Simulation summary

FrCoS<sub>2</sub> (space group No. 71) was studied in r²SCAN+rVV10, where its transport spin polarization P<sub>t</sub> equals 5 %.

K<sub>3</sub>Ce<sub>3</sub>MnS<sub>8</sub> (space group No. 166) was studied in r²SCAN+rVV10, where its transport spin polarization P<sub>t</sub> equals 100 %.

FeTiO<sub>4</sub> (space group No. 119) was studied in r²SCAN+U, where its transport spin polarization P<sub>t</sub> equals 100 %.

Within r²SCAN+rVV10, V<sub>2</sub>MoSe<sub>2</sub>S<sub>4</sub> (space group No. 156) is found to have a transport spin polarization P<sub>t</sub> of 1 %.

Within r²SCAN+rVV10, Cs<sub>2</sub>BeVS<sub>4</sub> (space group No. 70) is found to have a transport spin polarization P<sub>t</sub> of 100 %.

Fe<sub>7</sub>ZnAl<sub>4</sub> (space group No. 164) was studied in r2SCAN meta-GGA, where its transport spin polarization P<sub>t</sub> equals 81 %.

Within r2SCAN meta-GGA, Ca<sub>4</sub>IrO<sub>6</sub> (space group No. 167) is found to have a transport spin polarization P<sub>t</sub> of -100 %.